Formula; Symmetry; Method; Remark; Result
Ti2CoSi2; P4/mbm; DFT-r2SCAN; -; volume of the conventional unit cell (Z = 2) 135.9 Å³
HfZr2TiN4; C2/m; PET-MAD-S 1.6 (machine-learned potential); -; "volume of the conventional unit cell 182.7 Å³; number of formula units Z 2; volume per atom 11.42 Å³"
Sc4HfRu; P4/mmm; DFT-PBEsol; -; "volume of the conventional unit cell 126.1 Å³; number of atoms in the cell 6; volume per atom 21.02 Å³"
Au3O; P-31m, No. 162; DFT-PBEsol; -; volume of the conventional unit cell (Z = 2) 122.3 Å³
8H-ZnS; P63mc, No. 186; DFT-r2SCAN; -; "volume of the conventional unit cell 312.8 Å³; number of formula units Z 8; volume per atom 19.55 Å³"
GaSb; Pa-3, No. 205; PET-OMAD-S (machine-learned potential); -; volume of the conventional unit cell (Z = 8) 416.3 Å³
Hf2TaZrS8; P3m1; DFT (LDA); -; "volume of the conventional unit cell (12 atoms) 240.7 Å³; volume per atom 20.06 Å³"
CuCd2GaTe4; I-4, No. 82; r2SCAN+rVV10; -; "volume of the conventional unit cell 488.0 Å³; number of atoms in the cell 16"
BaCu2O4; Cmmm, No. 65; r2SCAN+U; -; volume of the conventional unit cell (Z = 2) 219.1 Å³
ScSbSe; P4/nmm, No. 129; r2SCAN+rVV10; -; "volume of the conventional unit cell 144.0 Å³; number of atoms in the cell 6"
Be2SeS; P-4m2; PBEsol+D3(BJ); -; "volume of the conventional unit cell 59.58 Å³; number of formula units Z 1"
Y3ScIn4O12; R3, No. 146; SevenNet-0 (machine-learned potential); -; "volume of the conventional unit cell (hexagonal axes) 826.3 Å³; number of atoms in the cell 60; volume per atom 13.77 Å³"
SrZnNCl; Cm; PET-MAD-S 1.6+D3(BJ) (machine-learned potential); -; volume of the conventional unit cell (8 atoms) 141.8 Å³
K2Ni4Te3Se; Amm2; SevenNet-0 (machine-learned potential); -; "volume of the conventional unit cell 496.7 Å³; number of formula units Z 2"
Ba2NiCu; Amm2; MACE-MPA-0 (machine-learned potential); doubtful: it relaxed to a cell whose proportions differ from the given one's by over 8%; "volume of the conventional unit cell 270.0 Å³; number of formula units Z 2"
La2Ni2Bi; Cmmm, No. 65; DFT-r2SCAN; -; "volume of the conventional unit cell 239.3 Å³; number of atoms in the cell 10; volume per atom 23.93 Å³"
LiSrAs; Pnma; MACE-MPA-0 (machine-learned potential); -; "volume of the conventional unit cell 279.7 Å³; number of atoms in the cell 12; volume per atom 23.31 Å³"
Ti4N2O5; I4cm, No. 108; MACE-MPA-0 (machine-learned potential); -; volume of the conventional unit cell (88 atoms) 878.0 Å³
Ga2O2Se; I4/mmm, No. 139; WC; -; volume of the conventional unit cell (Z = 2) 132.9 Å³
TaVSi; P3m1, No. 156; DFT-PBEsol; -; "volume of the conventional unit cell (Z = 1) 46.33 Å³; volume per atom 15.44 Å³"
ZnSiN2; R3m, No. 160; revPBE; -; volume of the conventional unit cell (hexagonal axes, Z = 3) 131.9 Å³
MgZn3O4; P-4m2, No. 115; MACE-MPA-0 (machine-learned potential); -; "volume of the conventional unit cell 98.94 Å³; number of formula units Z 1"
MnBi2Se2Te2; R-3m; PET-OMat-S+D3(BJ) (machine-learned potential); -; volume of the conventional unit cell (hexagonal axes, Z = 3) 595.6 Å³
Cu6Sn; P-3, No. 147; DFT-r2SCAN; -; "volume of the conventional unit cell 961.8 Å³; number of atoms in the cell 70"
In4AlPAs4; I-4m2, No. 119; DFT-r2SCAN; -; "volume of the conventional unit cell 534.2 Å³; number of atoms in the cell 20; volume per atom 26.71 Å³"
InTiI4; C2/m, No. 12; r2SCAN+U+rVV10; -; "volume of the conventional unit cell 455.6 Å³; number of formula units Z 2"
PbZn4S3Se2; C2/m, No. 12; DFT-r2SCAN; -; "volume of the conventional unit cell 397.0 Å³; number of atoms in the cell 20; volume per atom 19.85 Å³"
InAl3P2As2; Cm, No. 8; DFT (LDA); -; "volume of the conventional unit cell 356.5 Å³; number of atoms in the cell 16"
LiCuS; P63/mmc, No. 194; DFT-PBE; -; "volume of the conventional unit cell 90.96 Å³; number of formula units Z 2"
CsBiTe; P4/nmm, No. 129; r2SCAN+rVV10; -; "volume of the conventional unit cell 249.8 Å³; number of atoms in the cell 6"
Hf12Re5Os4Au5; C2/m; DFT-r2SCAN; -; volume of the conventional unit cell (52 atoms) 944.8 Å³
Li2MgSnSe2Te2; C2; PBEsol+D3; -; "volume of the conventional unit cell 442.0 Å³; number of formula units Z 2"